MnO12Sb4 (space group P1) by r2SCAN+U -> Neel temperature 2.5 K, mean field temperature 5.7 K, Curie Weiss temperature -6.9 K, magnon bandwidth 1.1 meV, fastest magnon speed 0.65 km/s, slowest magnon speed 0.08 km/s
Br4FRb5 (space group I4) by r2SCAN+rVV10 shifted to the HSE06 gap -> refractive index at long wavelengths 1.58, electronic permittivity 2.51, refractive index at 589 nm 1.60, birefringence at long wavelengths 0.000, birefringence at 589 nm 0.000, Abbe number 41
InRe (space group P6/mmm) by DFT (PBEsol) -> density of states within about 0.2 eV of the Fermi level 0.387 states/eV per atom, shear modulus (Hill average) 75.00 GPa, Young's modulus (Hill average) 195.9 GPa, elastic constant C11 334.7 GPa, elastic constant C12 161.1 GPa, elastic constant C13 69.96 GPa
IrNaO6Sr2 (space group P2_1/c) by r2SCAN meta-GGA -> mean electron effective mass 8.40 electron masses
Al4As2S3 (space group Pca2_1) by r2SCAN+rVV10 -> formation energy -0.94 eV per atom
AlAu2Y3 (space group P4/mmm), (100)-oriented surface, outermost layer a half-occupied layer of Au2Al, subsurface 3 Y by r2SCAN meta-GGA -> tensile surface stress averaged over directions 0.4 N/m
Cr2MnTe6V (space group R3) by r2SCAN+rVV10 -> site moments (Mn) 3.97 μB, site moments (V) 2.23 μB
Hf2S6Ti (space group C2/m), interstitial Hf (Hf_i), optimal growth conditions for forming the defect by r2SCAN+rVV10 with HSE06 band edges (remark: further charges may be stable) -> formation energy with Fermi level in mid gap -2.36 eV
rhombohedral aluminium fluoride by DFT (PBEsol) -> formation energy -3.58 eV per atom [lab value: formation enthalpy -1510.4 kJ/mol (single crystal, 298.15 K, fluorine combustion calorimetry)]
ε-iron monosilicide by DFT-LDA -> density 6.69 g/cm³, energy above competing phases -89 meV/atom [lab value: density 6.1 g/cm³]
trigonal SnS2(0001) on a tetragonal CuAlS2(101) substrate by r2SCAN+rVV10 -> work of separation 0.271 J/m², shortest distance across 2.21 Å, interface dipole -0.0904 eV
double perovskite Ba2O6OsSc by r2SCAN meta-GGA -> distance to the next valence band of its spin 0.37 eV
rutile germania, vacancy–Si defect pair (V_Ge–Si_Ge) by PBE0 (remark: Si_Ge–v_Ge(+2) can rearrange into a lower defect; the host may rearrange around Si_Ge–v_Ge(0); Si_Ge–v_Ge can rearrange into a lower defect) -> transition level above valence band (+2/0) 0.50 eV
Be3Cu (space group P6_3/mmc), (10-10)-oriented surface by r2SCAN meta-GGA -> work function 4.69 eV
CuNi3 (space group P-6m2) by r2SCAN meta-GGA (remark: metallic, and in good metals electrons carry most of the heat) -> bulk over shear modulus 2.49, longitudinal sound speed 5.73 km/s, transverse sound speed 2.93 km/s, mean sound speed 3.29 km/s, Debye temperature 443 K, minimum lattice thermal conductivity 1.3 W/(m K)
GeMn8 (space group Fmmm) by r2SCAN meta-GGA -> shear modulus 36 GPa, Young's modulus 94 GPa
sulfur mononitride (NS) (space group P2_1/c), under an applied pressure of 3 GPa by PET-OMat-S+D3(BJ) (machine-learned potential) (remark: doubtful: a label or description may not fit the structure that was computed) -> lowest optical phonon at the zone centre (negative if imaginary) 114.5 cm⁻¹
chromium trichloride (CrCl3) (space group C2/m) by optB88-vdW -> formation energy -1.39 eV per atom [lab value: formation enthalpy -136.2 kcal/mol (violet form)]
MgHgSe2 (space group I-42d) by HSE06 hybrid DFT -> calculated least direct gap 1.69 eV
non-crystalline Si0.61La0.39O1.099N0.471 by r2SCAN+rVV10 (remark: a learned potential made the glass) -> density 4.368 g/cm³, Young's modulus 88.945 GPa, mean coordination of the cations 5.141, mean bond length 2.136 Å, formation energy -2.720 eV/atom
potassium ditungstate (K2W2O7) (space group P2_1/c) by r2SCAN meta-GGA -> bulk modulus 60 GPa
AlScSi (space group Pnma) by r2SCAN meta-GGA -> reflectance (450 nm) 51 %, reflectance (550 nm) 51 %, reflectance (633 nm) 53 %, reflectance (650 nm) 53 %
Li6FeN4 (space group P42/nmc) by r2SCAN meta-GGA -> energy above hull 0.0 meV/atom, cohesive energy 3.53 eV/atom, density 2.57 g/cm³
Ge4Ni2SrY (space group Amm2) by r2SCAN meta-GGA -> field gradient Vzz (Sr) 2.45 ×10²¹ V/m², field gradient's asymmetry (Sr) 0.66, quadrupole coupling size (Sr) 18.1 MHz, highest NQR line (Sr) 2.91 MHz, field gradient Vzz (Y) 2.33 ×10²¹ V/m², field gradient's asymmetry (Y) 0.87
Co3MoSi5 (space group I-4m2) by GFN1-xTB (tight binding) (remark: without LO-TO splitting) -> highest zone-center phonon frequency 367 cm⁻¹
F6InRh (space group C2/m) by r2SCAN+rVV10 -> volume 12.9 Å³ per atom
Cl3O7Pr3Si2 (space group P2_1) by r2SCAN meta-GGA -> electron mass (along b) 0.71 m_e, electron mass (at 5° from a) 2.7 m_e, electron mass (at 5° from the normal to the ab plane) 4.8 m_e
TiZr5 (space group Amm2) by r2SCAN meta-GGA -> permittivity at 633 nm (ε1) -4.6, permittivity at 633 nm (ε2) 30
TiZn (space group P4/mmm) by r2SCAN meta-GGA -> density 6.12 g/cm³, energy above competing phases -22 meV/atom, cohesive energy 3.34 eV/atom, states at Fermi level 0.50 per eV per atom
MnPb4 (space group Fmmm), -2% biaxial strain in the (001) plane by CHGNet 0.3.0 (machine-learned potential) (remark: not the ground state) -> volume 30.5 Å³ per atom
CdHfN2 (space group R-3m) by PET-OMat-S (machine-learned potential) (remark: without LO-TO splitting) -> highest zone-center phonon frequency 709 cm⁻¹
cesium ferrate(VI) (Cs2FeO4) (space group Pnma) by r2SCAN+U -> field gradient Vzz (Fe) 0.27 ×10²¹ V/m², field gradient's asymmetry (Fe) 0.62